1. Pt2NiSi6 in P-3m1: mBEEF cell volume V 133.1 Å³, number of formula units Z 1, volume per atom 14.78 Å³
2. Ag₂Ca₂F₂SeTe in No. 99: PBEsol volume of the conventional unit cell (Z = 1) 151.1 Å³
3. fcc elemental lithium: PBEsol cell volume 80.65 Å³, number of atoms in the cell 4
4. Nb₂PdSi₂ in No. 71: r2SCAN volume of the conventional unit cell (Z = 2) 152.1 Å³